## RbCdMnBr5 [C2/c]
HSE06 results
sizes of the largest moments within atomic spheres (Mn): 4.43 μB